{"compound": "rhombohedral Al1 Au1 Se2", "space_group": "R-3m, rhombohedral", "method": "RPA@r2SCAN", "formation energy [eV/atom]": -0.66}
{"compound": "rhombohedral Ba1 O2 Tl2", "space_group": "R-3m, rhombohedral", "method": "r2SCAN+rVV10", "formation energy [eV/atom]": -1.55}